DFT results

| Formula | Symmetry | System | Functional | Result |
|---|---|---|---|---|
| tetragonal Zn2AgIr | P4/mmm | - | r²SCAN | distance between the nearest silver and zinc atoms 2.65 Å; distance between the nearest iridium and zinc atoms 2.65 Å |
| monoclinic AlAgSc4 | C2/m | - | r²SCAN | theoretical band gap 0.00 eV |
| monoclinic HfKSe2F | P21/m | - | r2SCAN+rVV10 | theoretical min. direct gap 1.64 eV; theoretical band gap with SOC 1.57 eV |
| orthorhombic AgTbAs2 | Pnma | neutral Ag vacancy, silver chemical potential at its upper limit | r²SCAN | unrelaxed formation energy E_f 0.80 eV; ΔM_tot (excluding 4f moments) 0.0 μB |
| monoclinic SnLiRbO2 (001) | C2/m | - | HSE06, as a correction to r2SCAN+rVV10 | surface HSE06-calculated ionization energy (IE) 5.56 eV; surface hybrid-functional (HSE06) electron affinity at the most stable facet 2.70 eV |
| orthorhombic Ga2IrLa5 | Pbam | - | r²SCAN | electric field gradient V_zz at Ga 2.28 ×10²¹ V/m²; asymmetry parameter of the electric field gradient at Ga 0.69; Ga quadrupolar coupling magnitude 9.44 MHz; maximum gallium nuclear quadrupole resonance (NQR) frequency 5.08 MHz |
| LaY2Fe9 | R-3m | - | PBEsol+DMFT | largest persistent d-electron local moment in the paramagnet 1.583 μB; largest instantaneous d-electron local moment 2.261 μB; quasiparticle mass enhancement 2.993 |
| orthorhombic BiF2Cl | Cmcm | - | r²SCAN | mean atomic volume 17.2 Å^3/atom |
| monoclinic ScLaGe2O7 | C2 | - | r²SCAN | ferroelectric switching barrier (upper bound) 410 meV per atom; upper limit of the intrinsic coercive field 136 MV/cm; energy difference ΔE (non-polar reference minus polar structure) 410 meV per atom |
| TiCoRuAl | F-43m | - | r²SCAN | distance between the nearest cobalt and aluminum atoms 2.56 Å; distance between the nearest titanium and cobalt atoms 2.56 Å; distance between the nearest titanium and ruthenium atoms 2.56 Å |
| LaRhSi | Pnma | - | r²SCAN | mean atomic volume 19.5 Å^3/atom |
| half-Heusler PdTiGe | - | +0.75% (110) biaxial strain | PBEsol on HSE06 bands + spin-orbit coupling | isotropically averaged electron mobility μ_e at 300 K 102.0 cm2/V·s; μ_n (∥ strain plane, avg., 300 K) 105.0 cm2/V·s; electron drift mobility at 300 K, perpendicular to the strain plane 95.94 cm2/V·s; direction-averaged hole drift mobility at 300 K 93.41 cm2/V·s; mean in-plane hole mobility at 300 K (plane of strain) 64.96 cm2/V·s; hole mobility μ_h normal to the plane of strain at 300 K 150.3 cm2/V·s |